At the r2SCAN level, the 99Ru Mössbauer effect in Ga1 Ru6 Zr5 in #71 shows a ⟨δ⟩ relative to Ru metal of -0.18 mm/s. According to r2SCAN, the 99Ru Mössbauer effect in O12 Ra4 Ru3 Zr1 in #166 has a ⟨δ⟩ relative to Ru metal of -0.26 mm/s. At the r2SCAN level, the 99Ru Mössbauer effect in Mn2 Ru3 V1 in #123 shows a ⟨δ⟩ relative to Ru metal of -0.06 mm/s. At the r2SCAN level, the 99Ru Mössbauer effect in Mg2 O18 Ru7 in #2 shows a ⟨δ⟩ relative to Ru metal of -0.09 mm/s. According to r2SCAN, the 99Ru Mössbauer effect in Ni1 Ru2 Ta3 in #65 has a ⟨δ⟩ relative to Ru metal of 0.03 mm/s.